Crystal; Space group; Case; Functional; Remark; Result
Bi4Se3O4; Amm2; -1.2% biaxial strain in the (010) plane; SevenNet-0 (machine-learned potential); -; volume per atom 20.0 Å³/atom
Au2Ca; P6_3/mmc; -; r2SCAN; -; "N_3d(EF) of Ca in states/(eV·Ca atom) 0.25; N_5d(EF) of Au in states/(eV·Au atom) 0.048"
Hf0.56Ta0.34Ba0.1O2.07 glass; -; -; r²SCAN+rVV10; a learned potential made the glass; "average Z*(Ba) 2.91 e; average Z*(Hf) 5.03 e; average Z*(O) -2.44 e; average Z*(Ta) 5.68 e"
Au4Ba2Ge3Si; P-4m2; -; r2SCAN; -; "plasma energy 4.45 eV; root-mean-square Fermi velocity 6.36 ×10⁵ m/s; ρ0 × λ 16.6 ×10⁻¹⁶ Ω m²; minimum plasma energy ħω_p 3.20 eV; Drude plasma energy (maximum over directions) 4.96 eV; ρ × λ (best axis) 13.3 ×10⁻¹⁶ Ω m²"
K2O4Rb2Rh; C2/m; -; r2SCAN; -; "average Bader charge of Rb 0.82 e; average Bader charge of K 0.82 e; average Bader charge of Rh 1.26 e; average Bader charge of O -1.14 e"
Ag3ZrTe4; P-43m; -; r²SCAN+rVV10; -; theoretical band-gap energy 0.00 eV
Fe2MoPt5; Pbam; -; r2SCAN; -; "average Bader charge of Mo 1.03 e; average Bader charge of Fe 0.85 e; average Bader charge of Pt -0.55 e"
PuS; R-3m; (0001) surface plane, terminated by a half layer of S, with Pu beneath; r2SCAN; -; outward displacement of the outermost S atoms relative to the slab centre -0.16 Å
CdMg6O8Zn; P4/mmm; N_{O} defect, site 2f at 0 0.5 0; r²SCAN with HSE06 band edges; -; "charge-state transition level (0/-) referenced to the VBM 1.14 eV; charge-state transition level (0/-) under the CBM 1.83 eV"
O12PaRb2W3; R-3m; -; r2SCAN; -; "N_6d(EF) of Pa in states/(eV·Pa atom) 0.042; N_5f(EF) of Pa in states/(eV·Pa atom) 0.76; N_5d(EF) of W in states/(eV·W atom) 1.37; N_2p(EF) of O in states/(eV·O atom) 0.096"
CoGeTi; P-62m; +3.6% biaxial strain in the (0001) plane, other dimensions held; PET-OMat-S (machine-learned potential); without LO-TO splitting; top zone-centre optical mode 264 1/cm
AsGaNi6; P4/mmm; -; r2SCAN; -; "elastic shear modulus 88.9 GPa; E 233 GPa; Poisson ratio 0.31; D_calc 9.31 g/cm^3; K 208 GPa; universal anisotropy index (5G_V/GR + KV/KR − 6) 0.33"